Calculated properties

low-temperature monoclinic barium bismuthate (P21/c, monoclinic), conduction-band electrons; HSE06 with spin–orbit coupling; thermoelectric power (TEP) at 600 K with doping of 1e+18 per cubic centimetre -438 μV K⁻¹; thermoelectric power (TEP) at 600 K with doping of 1e+19 per cubic centimetre -281 μV K⁻¹; thermoelectric power (TEP) at 600 K with doping of 1e+20 per cubic centimetre -136 μV K⁻¹